{"formula": "Bi2O3 (bismuth trioxide)", "sg": "R3m, #160", "xc": "r2SCAN+rVV10", "volume of the conventional unit cell (hexagonal axes, Z = 3) [Å³]": 274.4, "volume per atom [Å³]": 18.29}
{"formula": "Cs3Au2I", "sg": "Immm, #71", "xc": "HSE06", "unit cell volume (Z = 2) [Å³]": 657.4}
{"formula": "Ba2PdGaSiP", "sg": "Pmm2, #25", "xc": "r2SCAN+rVV10", "unit cell volume [Å³]": 151.1, "number of atoms in the cell": 6}
{"formula": "Hf4Hg3PbN2", "sg": "P-3m1, #164", "xc": "r²SCAN", "cell volume V (Z = 2) [Å³]": 361.4}
{"formula": "Sn4Te3Se", "sg": "Pm-3m, #221", "xc": "r2SCAN+rVV10", "cell volume V [Å³]": 244.5, "number of formula units Z": 1, "volume per atom [Å³]": 30.56}
{"formula": "Ge3Hf3N8", "sg": "P-6, #174", "xc": "PET-OMat-S (machine-learned potential)", "cell volume (14 atoms) [Å³]": 209.0, "volume per atom [Å³]": 14.93}
{"formula": "GaAl3P2Sb2", "sg": "P-4m2", "xc": "SevenNet-l3i5 (machine-learned potential)", "cell volume [Å³]": 198.9, "number of formula units Z": 1}
{"formula": "CsIO3", "sg": "R3m", "xc": "MS2", "unit cell volume (hexagonal axes, 15 atoms) [Å³]": 309.8}
{"formula": "K2TiW3O12", "sg": "R-3m, #166", "xc": "r²SCAN", "unit cell volume (hexagonal axes, Z = 3) [Å³]": 803.0}
{"formula": "SrRu2SiP", "sg": "I4mm, #107", "xc": "r²SCAN", "unit cell volume [Å³]": 180.2, "number of atoms in the cell": 10}
{"formula": "Fe5Sn2B", "sg": "I4/mcm, #140", "xc": "r²SCAN", "cell volume (Z = 4) [Å³]": 439.7}
{"formula": "In4PSb3", "sg": "Pmm2, #25", "xc": "PET-OMAD-S (machine-learned potential)", "cell volume V [Å³]": 256.1, "number of formula units Z": 1}